GGA-PBEsol run on Cd3ZnSe4 [R3m] (remark: doubtful) finished: c-axis κ_lat at 300 K = 4.477 W m⁻¹ K⁻¹